Calculated properties

When cubic ordered Ta$_{0.75}$Nb$_{0.25}$ [Fm-3m, cubic] is calculated with GGA-PBEsol, the unit cell volume (16 atoms) is 282.2 Å³.
When trigonal SbGa$_{2}$Al$_{3}$As$_{6}$ [P3m1, trigonal] is calculated with GGA-PBEsol, the cell volume V is 292.2 Å³, the number of atoms in the cell is 12 and the volume per atom is 24.35 Å³.
We ran optB88-vdW on rhombohedral RbYS$_{2}$ [R-3m, rhombohedral] and found that its unit cell volume (hexagonal axes) is 326.9 Å³ and its number of atoms in the cell is 12.
We ran GGA-PBEsol on SrSbH [P21/m] and found that its cell volume (6 atoms) is 149.2 Å³.
When tetragonal YScSb [P4/nmm, tetragonal] is calculated with BEEF-vdW, the conventional cell volume is 154.3 Å³, the number of atoms in the cell is 6 and the volume per atom is 25.71 Å³.
When Nb6V3O11 [P1] is calculated with r²SCAN+U, the cell volume V is 236.6 Å³ and the number of formula units Z is 1.
When monoclinic La$_{3}$Mo$_{2}$WN$_{6}$ [C2/m, monoclinic] is calculated with HISS, the volume of the conventional unit cell (24 atoms) is 339.8 Å³ and the volume per atom is 14.16 Å³.
When Mg6Ga2N [Fm-3m] is calculated with rev-vdW-DF2, the cell volume is 635.6 Å³ and the number of atoms in the cell is 36.
We ran MACE-MPA-0 (machine-learned potential) on orthorhombic VTaS$_{4}$ [Pnc2, orthorhombic] and found that its unit cell volume is 228.0 Å³ and its number of formula units Z is 2.
When CdZn5S3Te3 [P3m1] is calculated with r²SCAN, the volume of the unit cell is 298.8 Å³, the number of formula units Z is 1 and the volume per atom is 24.90 Å³.
We ran r²SCAN on Nb3MoC4 [Cmmm] and found that its volume of the conventional unit cell is 176.3 Å³ and its number of atoms in the cell is 16.
When triclinic TlHgInBr$_{3}$Cl$_{3}$ [P1, triclinic] is calculated with r²SCAN, the unit-cell volume is 299.0 Å³ and the number of atoms in the cell is 9.
When orthorhombic MgNi$_{3}$PdAg$_{4}$ [Imm2, orthorhombic] is calculated with EAM (force field), the volume of the unit cell is 281.6 Å³, the number of formula units Z is 2 and the volume per atom is 15.64 Å³.
We ran HSEsol+SOC on tetragonal CoGe$_{2}$ [P4$_{2}$/mnm, tetragonal] and found that its unit cell volume (6 atoms) is 94.91 Å³ and its volume per atom is 15.82 Å³.
We ran MACE-MPA-0 (machine-learned potential) on rock-salt ScP and found that its unit-cell volume is 150.0 Å³ and its number of formula units Z is 4.
When tetragonal ordered CsCaP$_{0.5}$As$_{0.5}$ [P4mm, tetragonal] is calculated with GGA-PBEsol, the volume of the conventional unit cell (6 atoms) is 207.9 Å³.
We ran LC-ωPBE on antifluorite Li$_{2}$Te and found that its unit-cell volume is 265.9 Å³, its number of atoms in the cell is 12 and its volume per atom is 22.16 Å³.
We ran r²SCAN+rVV10 on monoclinic Cu$_{6}$Zn$_{5}$Ge [P2/m, monoclinic] and found that its unit cell volume (Z = 1) is 149.9 Å³ and its volume per atom is 12.49 Å³.
When tetragonal LaCoAsH [P4/nmm, tetragonal] is calculated with r²SCAN, the conventional cell volume (Z = 2) is 129.8 Å³.
When Mn3Al2Si3O12 [Ia-3d] is calculated with r²SCAN+U, the volume of the conventional unit cell (160 atoms) is 1570 Å³.
We ran r²SCAN+rVV10 on monoclinic Pb$_{6}$S$_{2}$Se$_{3}$Te [P2/m, monoclinic] and found that its unit cell volume is 345.6 Å³ and its number of atoms in the cell is 12.
We ran r²SCAN+D3(BJ) on monoclinic W$_{2}$VS$_{3}$Se$_{3}$ [Cm, monoclinic] and found that its unit cell volume (18 atoms) is 341.9 Å³.
When trigonal LiInPb$_{2}$O$_{6}$ [P-31m, trigonal] is calculated with r²SCAN, the unit cell volume is 130.5 Å³ and the number of atoms in the cell is 10.
We ran PET-MAD-S 1.6+D3(BJ) (machine-learned potential) on cinnabar (HgS) [P3$_{2}$21, trigonal] and found that its cell volume V is 143.6 Å³ and its number of formula units Z is 3.
When orthorhombic Hf$_{2}$Al [Cmcm, orthorhombic] is calculated with GGA-PBEsol, the unit-cell volume (Z = 4) is 233.5 Å³ and the volume per atom is 19.46 Å³.
When antifluorite Mg$_{2}$Si is calculated with r²SCAN, the volume of the conventional unit cell (Z = 4) is 254.6 Å³ and the volume per atom is 21.22 Å³.
When Sc6MgCo2 [Immm] is calculated with r²SCAN, the volume of the conventional unit cell is 736.9 Å³ and the number of atoms in the cell is 36.
When cubic V$_{6}$IrRh [Pm-3, cubic] is calculated with MACE-MPA-0 (machine-learned potential), the conventional cell volume is 107.3 Å³, the number of formula units Z is 1 and the volume per atom is 13.42 Å³.
When cubic LaAu$_{3}$O$_{4}$ [Pm-3n, cubic] is calculated with HSEsol, the cell volume V (16 atoms) is 227.4 Å³.
When tetragonal Ba$_{2}$Pt$_{3}$CuSn$_{4}$ [P-4m2, tetragonal] is calculated with r²SCAN, the volume of the conventional unit cell is 240.9 Å³ and the number of formula units Z is 1.
We ran LDA on Sn2MgO3 [Cmm2] and found that its cell volume (Z = 4) is 395.7 Å³.
When monoclinic Pd$_{5}$Sn [C2/m, monoclinic] is calculated with HSE, the cell volume (12 atoms) is 187.0 Å³.